First-principles data

Na₆WP₄ in P6₃mc
functional: r²SCAN
electron mass m* in the basal (ab) plane: 3.7 m_0
electron effective mass along c: 1.2 m_0

C₁₄H₂₆NiO₆ in P1̄
functional: r2SCAN+rVV10
electron mass 25° off the a-axis: 12 m_0
effective mass of electrons at an angle of 19° to [11̄0]: 27 m_0

Ba2Cu2Te2S in C2/m
functional: r2SCAN+rVV10
electron m* (∥ b): 0.31 m_0
effective electron mass at 4° to the c direction: 0.50 m_0
m_e* (4° from a*): 2.5 m_0

C₁₁H₁₆N₃O₈P in P1̄
functional: r2SCAN+rVV10
m_e* (8° from a*): 11 m_0

Rb₃La₃PuS₈ in R3̄m
functional: r2SCAN+rVV10
electron mass m* in the basal (ab) plane: 12 m_0

RbTbCdBr6 in P-31c
functional: r2SCAN+rVV10
electron mass m* in the basal (ab) plane: 0.65 m_0
electron effective mass along c: 6.1 m_0

C10H18O4S2 in P21/c
functional: r2SCAN+rVV10
electron mass 20° off the a-axis: 16 m_0
effective mass of electrons at an angle of 20° to [101]: 26 m_0
electron m* (∥ b): 30 m_0

tetragonal SrHfO₃
functional: r²SCAN
electron mass m* in the basal (ab) plane: 0.79 m_0
electron effective mass along c: 0.47 m_0

Ba2InGaSe5 in Cmc21
functional: r2SCAN+rVV10
m_e*[100]: 0.18 m_0
electron effective mass along c: 0.85 m_0
electron m* (∥ b): 4.5 m_0

Ba₂SnTe₂Se₂ in P2₁/m
functional: r2SCAN+rVV10
effective electron mass at 2° to the c direction: 0.19 m_0
electron m* (∥ b): 1.3 m_0
m_e* (2° from a*): 1.4 m_0

Na2Pb3ThSe6 in C2/m
functional: r2SCAN+rVV10
electron mass 5° off the a-axis: 0.24 m_0
electron m* (∥ b): 0.27 m_0
electron effective mass along a direction 5° from the reciprocal axis c*: 0.75 m_0

C₁₆H₁₀N₂O₃ in P1̄
functional: r2SCAN+rVV10
effective mass of electrons at an angle of 15° to [111]: 5.1 m_0
effective mass of electrons at an angle of 16° to [111̄]: 8.3 m_0
effective mass of electrons at an angle of 10° to [11̄0]: 37 m_0

NiSeO₂ in P1
functional: r2SCAN+U
m_e* (18° from a*): 1.0 m_0
effective mass of electrons at an angle of 24° to [11̄0]: 2.1 m_0
effective electron mass at 19° to the c direction: 9.5 m_0

CsDyMgTe3 in Cmcm
functional: r2SCAN+rVV10
m_e*[100]: 0.23 m_0
electron effective mass along c: 1.0 m_0
electron m* (∥ b): 1.5 m_0

C₅H₂₂B₁₁NSn in P1̄
functional: r2SCAN+rVV10
electron mass 11° off the a-axis: 3.2 m_0
electron effective mass at 19° from the normal to the ac plane: 11 m_0
effective electron mass at 20° to the c direction: 19 m_0

Sm₂HfS₅ in Pnma
functional: r²SCAN
electron m* (∥ b): 0.49 m_0
electron effective mass along c: 0.77 m_0
m_e*[100]: 0.80 m_0

Ce₂CdN₂Se₂ in P4₂/nmc
functional: r²SCAN
electron mass m* in the basal (ab) plane: 13 m_0

La₂CoSnO₆ in C2/m
functional: r2SCAN+U
electron mass 14° off the a-axis: 30 m_0

MnS₂ in P2₁/m
functional: r2SCAN+rVV10
electron m* (∥ b): 0.62 m_0
effective mass of electrons normal to the (100) plane: 0.94 m_0
electron effective mass along c: 1.6 m_0

BiIn2SbO8 in Cmmm
functional: r²SCAN
m_e*[100]: 0.16 m_0
electron effective mass along c: 0.17 m_0
electron m* (∥ b): 0.21 m_0

KBaFeO₃ in Cmce
functional: r2SCAN+U
m_e*[100]: 13 m_0

Cs2V2O(PO4)2 in P-1
functional: r2SCAN+U
effective mass of electrons at an angle of 9° to [110]: 2.2 m_0
effective mass of electrons at an angle of 14° to [11̄0]: 8.9 m_0

RbMnBrCl₂ in R3̄m
functional: r2SCAN+U+rVV10
electron mass m* in the basal (ab) plane: 2.7 m_0
electron effective mass along c: 33 m_0

La₂HgOsO₈ in C2/m
functional: r²SCAN
electron m* (∥ b): 1.2 m_0
effective mass of electrons at an angle of 3° to [101]: 1.2 m_0
effective mass of electrons at an angle of 13° to [101̄]: 1.8 m_0

KTlGeO₄ in P2₁/m
functional: r²SCAN
m_e*[100]: 0.35 m_0
electron m* (∥ b): 0.35 m_0
electron effective mass perpendicular to the ab plane: 0.77 m_0

Li₈USe₆ in R3̄
functional: r²SCAN
electron mass m* in the basal (ab) plane: 22 m_0
electron effective mass along c: 7.7 m_0

LaGeS₃ in P2₁/c
functional: r²SCAN
m_e* (11° from a*): 0.73 m_0
electron m* (∥ b): 1.6 m_0
effective electron mass at 11° to the c direction: 8.2 m_0

Tl₅Br₂F₃ in C2/m
functional: r2SCAN+rVV10
electron effective mass along a direction 16° from the reciprocal axis c*: 0.55 m_0
electron m* (∥ b): 0.75 m_0
electron mass 16° off the a-axis: 0.87 m_0

Yb2HfH8 in Imm2
functional: r²SCAN
electron effective mass along c: 0.91 m_0
m_e*[100]: 1.4 m_0
electron m* (∥ b): 2.5 m_0

BaZnAsF in P4/nmm
functional: r²SCAN
electron mass m* in the basal (ab) plane: 0.16 m_0
electron effective mass along c: 2.9 m_0

weberite-type Na₂MgCrF₇
functional: r2SCAN+U
electron m* (∥ b): 5.3 m_0
electron effective mass along c: 24 m_0
m_e*[100]: 27 m_0

NiVAsO₆ in P3̄1c
functional: r2SCAN+U
electron mass m* in the basal (ab) plane: 0.84 m_0
electron effective mass along c: 6.1 m_0